Calculations on Ho3Ir in Pnma with r²SCAN yield an absorption cross section per unit volume of a small sphere in water from 400 to 700 nm of 17 μm²/μm³ and an absorption cross section per unit volume of a small sphere in water from 700 to 1350 nm of 6.3 μm²/μm³. Calculations on hexagonal Pt2B(0001)/cubic Cu3TaSe4(110) with r2SCAN+rVV10 (remark: this method failed a lab check: work of separation) yield an interface separation energy of 1.29 J/m².